DFT results

Within r2SCAN, Pb5SSe3Te (No. 160) is found to have a density of 7.958 g/cm³, a ⟨dNN⟩ of 3.079 Å, a unit-cell edge length a of 4.390 Å, a c-axis lattice parameter of 53.73 Å and an average distance from the Pb site to its first coordination shell of 3.089 Å.
ZrNiZn2 (Cmcm) was studied in r2SCAN, where its R(450 nm) equals 56 %, its R(550 nm) equals 57 %, its R(633 nm) equals 55 % and its R(650 nm) equals 56 %.
HfTa5C6 (No. 12) was studied in r2SCAN, where its volume-specific absorption cross-section σ_abs/V of a small sphere in H₂O (400–700 nm) equals 28 μm²/μm³ and its volume-specific absorption cross-section σ_abs/V of a small sphere in H₂O (700–1350 nm) equals 4.4 μm²/μm³.
ZrFe3Si2 (No. 12) was studied in r2SCAN, where its volume equals 13.7 Å3/atom.
C7H8MnN4O3 (No. 2) was studied in r2SCAN+rVV10, where its electron band mass equals 2.90 m₀.
Within r2SCAN, Sr3ZnO4 (Cmmm) is found to have a calculated smallest direct gap of 2.54 eV.
Within PBEsol+DMFT, TiW (No. 221) is found to have a largest long-lived d-shell local moment in the paramagnetic state of 0.173 Bohr magnetons, a maximum short-time (τ = 0) d-shell moment of 1.601 Bohr magnetons and a m*/m_band of 1.081.
Cs2Li14Pb3O14 (No. 71) was studied in r2SCAN, where its square root of the per-axis mean-square displacement (MSD) of Cs at 0 K equals 0.043 Å, its square root of the per-axis mean-square displacement (MSD) of Li at 0 K equals 0.081 Å, its square root of the per-axis mean-square displacement (MSD) of Pb at 0 K equals 0.028 Å and its square root of the per-axis mean-square displacement (MSD) of O at 0 K equals 0.058 Å.
Within r2SCAN+rVV10 shifted to the HSE06 gap, Ba4OS3 (No. 25) is found to have a long-wavelength limit of the optical refractive index n∞ of 2.08, a high-frequency dielectric constant ε∞ of 4.31, an index of refraction n for 589 nm light of 2.17, a long-wavelength Δn of 0.019, a birefringence Δn at 589 nm of 0.016 and a V-number of 15.
The point defect S_Zn in ordered ZnTe0.8S0.2 (No. 44) (site 2a at 0 0 0) was studied in HSE06 (remark: further charges may be stable), where its ε(0/-2) − Ev equals 1.19 eV and its Ec − ε(0/-2) equals 0.77 eV.
Within HSE06, Hf2Ni2AlAs (No. 122) (remark: doubtful) is found to have an electron band mass of 0.46 m₀.
the CuAlTe2(110) [I-42d]/ZnTe(110) [F-43m] interface was studied in r2SCAN+rVV10 with HSE06 band edges (remark: this method missed its lab check), where its conduction-band edge of CuAlTe2 above that of ZnTe equals 0.24 eV.
Within HSE06, Cu5Mn2O2(PO4)4 (No. 5) is found to have a calculated energy gap of 2.35 eV.
Y4Cu3Ga (No. 166) was studied in r2SCAN, where its avg. Bader charge (Y) equals 1.51 e, its avg. Bader charge (Cu) equals -1.47 e and its avg. Bader charge (Ga) equals -1.65 e.
Na3Sc2TiS6 (No. 12) was studied in HSE06, where its calculated energy gap equals 1.93 eV.
Within r2SCAN+rVV10, AgInAsO5 (No. 12) is found to have a density of 5.57 g/cm³, an energy relative to competing phases of 129 meV per atom and a cohesive energy of the solid of 4.06 eV/atom.
Within r2SCAN, CrRh2Sn (No. 139) (+2% uniaxial strain along [110], other dimensions held) is found to have a ⟨dNN⟩ of 2.743 Å, a distance from rhodium to the closest atom in its first coordination shell of 2.743 Å and a longest Rh–X distance (X = first-shell neighbor) of 2.962 Å.
Within HSE06, the point defect Bi_i in BaBi2O6 (No. 162) is found to have an ε(+3/+1) − Ev of 2.17 eV and an Ec − ε(+3/+1) of 0.65 eV.
As measured, unstrained CaF2 (Fm-3m) has an exciton binding energy of 1 eV (single crystal, from exciton peak to conduction band bottom, spectra accuracy about 0.6 eV, X-ray emission/quantum yield spectra). As measured, unstrained CaF2 (fluorite, Fm-3m) has a refractive index of 1.43 (at 1000 nm). cubic CaF2 (+3% biaxial strain in the (110) plane, other dimensions held) was studied in HSE06+BSE, where its Eb (lowest direct exciton) equals 1.350 eV, its optical gap (lowest bright exciton) equals 7.867 eV and its refractive index n at 589 nm with electron-hole interaction equals 1.565.
K6U5V2O23 (P21/c) was studied in r2SCAN, where its effective mass of electrons along the crystallographic c axis equals 20 m₀.
smirnite (Bi2O2(TeO3)) was studied in r2SCAN+rVV10 and r2SCAN, where its C44 equals 39.8 GPa, its C55 equals 26.0 GPa and its C66 equals 30.5 GPa.
Ce4WO10 (No. 87) was studied in HSE06, where its calculated smallest direct gap equals 1.40 eV.
Fr2SeF6 (No. 164) was studied in r2SCAN, where its hole effective mass in the ab plane equals 15 m₀.
Sr3ScP3 (No. 62) was studied in r2SCAN+rVV10, where its hole effective mass along b equals 2.0 m₀, its c-axis hole mass mh,c equals 2.6 m₀ and its hole effective mass along a equals 6.8 m₀.
Cu6MnTaSe8 (No. 216) was studied in r2SCAN, where its modulus of the manganese nuclear quadrupole coupling e²Qq/h equals 0.157 MHz, its highest nuclear quadrupole resonance frequency of manganese equals 0.047 MHz, its main component Vzz of the EFG tensor at Ta equals -0.031 ×10²¹ V/m², its ηQ(Ta) equals 0.00, its modulus of the tantalum nuclear quadrupole coupling e²Qq/h equals 2.38 MHz and its highest nuclear quadrupole resonance frequency of tantalum equals 0.509 MHz.
BaSrMgP2 (No. 36) was studied in r2SCAN+rVV10 shifted to the HSE06 gap, where its index of refraction for a-polarized light (589 nm) equals 3.25, its RI at 589 nm (along b) equals 3.12 and its refractive index along the c axis at 589 nm equals 3.23.
Within r2SCAN+rVV10 with HSE06 band edges, the point defect Cl_O in TeO2 (No. 15) (remark: further charges may be stable) is found to have a no-phonon line energy for hole trapping by the defect in charge state -1 of 2.28 eV, a dFC (hole capture, initial charge state -1) of 0.72 eV, a ⟨ħω⟩ (h⁺ capture, initial q = -1) of 41 meV, a lower limit on the Huang–Rhys factor for hole capture by a center of charge -1 of 17.6, a ΔEb (classical, nonradiative hole capture, q = -1) of 0.85 eV and a peak emission energy Eem for hole capture at charge -1 (if radiative) of 1.56 eV.
S vacancy in Cu2HfTe2S (C2/m) (in the growth that favours it most) was studied in r2SCAN with HSE06 band edges, where its formation energy at the VBM for charge state +2 equals 2.31 eV, its formation energy at the VBM for charge state +1 equals 2.49 eV, its formation energy at the VBM for charge state 0 equals 2.29 eV and its formation energy at the VBM for charge state -1 equals 3.06 eV.
Within r2SCAN+rVV10 shifted to the HSE06 gap, KLiIrCl6 (No. 163) is found to have a RI at 589 nm (polarization ⊥ c) of 1.61 and a refractive index along the c axis at 589 nm of 1.89.
Ce3AlVS7 (No. 173) was studied in r2SCAN, where its density equals 4.47 g/cm³.
Within OFR2, SiGe4C (No. 156) is found to have a near-Fermi-level density of states (DOS, window half-width ≈ 0.2 eV) of 0.078 states/eV per atom.
Within r2SCAN+U, LaCo2F7 (No. 19) is found to have a largest local moment of 2.63 Bohr magnetons, a saturation magnetization of 0.00 T and an energy change from FM to the most stable non-FM ordering of -5 meV per magnetic atom.